{"formula": "Ca5Cu4S7", "sg": "P63/mmc", "xc": "DFT-r2SCAN", "magnetic moment [μB per formula unit]": 0.00}